Computed values

Calculations on RuIr3 in #221 with DFT-PBE yield a volume of the conventional unit cell (4 atoms) of 57.24 Å³.

With MACE-MPA-0 (machine-learned potential), we obtain for NbNi2Ag in #123 a volume of the conventional unit cell of 58.65 Å³ and a number of atoms in the cell of 4.

Calculations on B1 aluminum nitride with DFT-PBE yield a unit cell volume of 67.35 Å³ and a number of formula units Z of 4.

Calculations on Al7PAs5Sb in #160 with PET-OMat-S (machine-learned potential) yield a unit cell volume (hexagonal axes) of 1009 Å³, a number of formula units Z of 3 and a volume per atom of 24.02 Å³.

With r²SCAN+rVV10, we obtain for Sc2WN4 in #74 a unit-cell volume of 689.4 Å³ and a number of atoms in the cell of 56.

With r²SCAN+rVV10, we obtain for SnV2Br6 in P-1 a unit cell volume (Z = 2) of 521.1 Å³.

With DFT-PBE, we obtain for NaMgMn2Te4 in I-4 a cell volume V of 545.6 Å³, a number of formula units Z of 2 and a volume per atom of 34.10 Å³.

With DFT (r2SCAN), we obtain for TiNb4N14 in Cmmm a volume of the conventional unit cell (38 atoms) of 491.0 Å³ and a volume per atom of 12.92 Å³.

With DFT-PBEsol, we obtain for Sn2ZnO3 in #164 a unit cell volume (Z = 1) of 81.40 Å³ and a volume per atom of 13.57 Å³.

Calculations on Ca2GaN in #63 with r²SCAN+rVV10 yield a cell volume (Z = 4) of 320.8 Å³.

With GFN1-xTB (tight binding), we obtain for SiSn in P3m1 a volume of the conventional unit cell (20 atoms) of 550.6 Å³.

With DFT (r2SCAN), we obtain for MgAuGa in Pnma a volume of the conventional unit cell (12 atoms) of 216.4 Å³.

Calculations on MgZn2O3 in Cmc21 with PET-MAD-S 1.6 (machine-learned potential) yield a conventional cell volume of 283.3 Å³ and a number of atoms in the cell of 24.

With PBE+D3(BJ), we obtain for TaPtS4 in #10 a unit cell volume of 114.6 Å³, a number of atoms in the cell of 6 and a volume per atom of 19.10 Å³.

Calculations on Ti2O3S in #12 with DFT (r2SCAN) yield a unit cell volume (96 atoms) of 1388 Å³ and a volume per atom of 14.46 Å³.

With hybrid DFT (HSE06), we obtain for ScRhIn5 in #123 a unit cell volume of 152.1 Å³ and a number of formula units Z of 1.